DFT-r2SCAN predicts that CuHgH$_{2}$F$_{6}$ [P2$_{1}$/c] has an energy above hull of 41 meV/atom, a cohesive energy of 3.09 eV/atom, a density of 5.21 g/cm³ and a formation energy with spin-orbit coupling of -1.650 eV/atom.
r²SCAN+U+rVV10 predicts that Cs$_{2}$SrMnCl$_{6}$ [Fm$\bar{3}$m] has an energy above hull of 13 meV/atom and a density of 3.39 g/cm³.